Computed values

Q: What does SevenNet-l3i5 (machine-learned potential) give for La2AgZn3 (Cm)?
A: The bulk elastic modulus is 49 GPa.